Calculated properties

Crystal & Symmetry & Case & Theory & Remark & Result \\
\hline
TmOI & #129 & interstitial O & r²SCAN+rVV10 with HSE06 band edges & further charges may be stable & no. of unpaired e⁻ (charge 0) 0.00; no. of unpaired e⁻ (charge -1) 1; no. of unpaired e⁻ (charge -2) 0.00 \\
Sc4Zr2Ge3C3 & #15 & - & DFT (r2SCAN) & - & n(C 2p) per atom summed over filled states 3.4; C 2p-band center vs. EF (occupied states) -2.46 eV \\
rock-salt CaSe & Fm-3m & interstitial H & r²SCAN+rVV10 with HSE06 band edges & - & emission FWHM at room temperature for electron capture in charge state 0 0.49 eV \\
amorphous Si62Al38 oxide & - & - & r²SCAN with HSE06's shift & a learned potential made the glass & calculated Tauc bandgap Eg 6.589 eV; refractive index at a wavelength of 633 nm 1.504 \\
MgHgTe2 & C2/c & - & hybrid DFT (HSE06) & - & calculated direct gap Eg,dir 2.063 eV \\
Ta2RuPtSn2 & I-42d & at 300 K & DFT (r2SCAN) & - & median mean free path of heat-carrying phonons 87 nm; median velocity of the phonons responsible for heat conduction 2.4 km s⁻¹; median τ of heat-carrying phonons 30 ps \\
Ag4HfTe4 & #121 & - & r²SCAN+rVV10 & - & NN Ag–Te separation 2.75 angstrom; NN Hf–Te separation 2.77 angstrom \\
Mo2P3 & #187 & (0001) in-plane biaxial strain of +0.75% & HISS & - & calculated electronic band gap 0.00 eV \\
C4HCl2NO2 & #14 & - & r²SCAN+rVV10 & - & energy above hull (E_hull) 174 meV atom⁻¹; cohesive energy 5.05 eV/atom; density 1.98 g/cm^3 \\
Pd8AlGe2 & #71 & - & DFT (r2SCAN) & - & EFG tensor eigenvalue Vzz for Al 1.08 ×10²¹ V/m²; electric field gradient asymmetry η at the aluminum nucleus 0.37; magnitude of the Al quadrupole coupling constant 3.83 MHz; highest NQR transition frequency for Al 1.12 MHz; EFG tensor eigenvalue Vzz for Ge 3.31 ×10²¹ V/m²; electric field gradient asymmetry η at the germanium nucleus 0.26 \\
NbPt8Ga2 & #12 & - & DFT (r2SCAN) & - & calculated fundamental gap including spin–orbit effects 0.00 eV \\
K2CaCd2S4 & #12 & - & r²SCAN+rVV10 & - & energy separation ΔE to the next valence band 0.18 eV \\